Q: What does r2SCAN+rVV10 with HSE06 band edges give for Pm-3m PrHg(100) on Pnma BiCuS2(001) (remark: this method failed a lab check: a barrier's change between two metals on one substrate; 4f levels left out)?
A: The hole barrier is 1.09 eV.

Task: estimate the r2SCAN with hybrid band edges result for the a-Ta0.8Y0.2O2.3/4H-SiC interface (remark: a learned potential made the glass).
Answer: hole barrier 2.173 eV

Q: What does r2SCAN with HSE06 band edges give for the a-Al2O3/Pd3Tl interface (remark: a learned potential made the glass; doubtful)?
A: The hole barrier is 3.88 eV.

Task: estimate the r2SCAN with hybrid band edges result for the a-Ta2O5/GaN interface (remark: a learned potential made the glass).
Answer: hole barrier 1.17 eV

Task: estimate the r2SCAN with HSE06 band edges result for the a-HfO2/Ir3Bi interface (remark: a learned potential made the glass; doubtful).
Answer: hole barrier 3.60 eV

Task: estimate the r2SCAN with HSE06 band edges result for largely disordered Al3Ru on amorphous Al2O3 with 4.5 O/nm² between them (remark: a learned potential made the glass; doubtful).
Answer: hole barrier 4.627 eV

Q: What does r2SCAN with hybrid band edges give for the a-Ge0.7Zr0.3O2/4H-SiC interface (remark: a learned potential made the glass)?
A: The hole barrier is 2.69 eV.

Q: What does r2SCAN+rVV10 with HSE06 band edges give for a Sb(0001) contact to single-layer BiOBr (remark: this method failed a lab check: a barrier's change between two contacts, against spectra)?
A: The hole barrier is 3.25 eV.

Task: estimate the r2SCAN with HSE06 band edges result for the a-ZrO2/crystalline Zr3Hf interface, with 7 interfacial O atoms per nm² (remark: a learned potential made the glass; doubtful).
Answer: hole barrier 4.30 eV

Task: estimate the r2SCAN with HSE06 band edges result for the a-ZrO2/crystalline Nb3HfN4 interface, with 7 interfacial O atoms per nm² (remark: a learned potential made the glass; doubtful).
Answer: hole barrier 2.901 eV

Task: estimate the r2SCAN+rVV10 with HSE06 band edges result for a Ti2CCl2 contact to single-layer Bi2Se3 (remark: this method failed a lab check: a barrier's change between two contacts, against spectra).
Answer: hole barrier 1.538 eV

Q: What does r2SCAN with hybrid band edges give for amorphous Zr0.7Nb0.3O2.15 on GaN (remark: a learned potential made the glass)?
A: The hole barrier is 1.055 eV.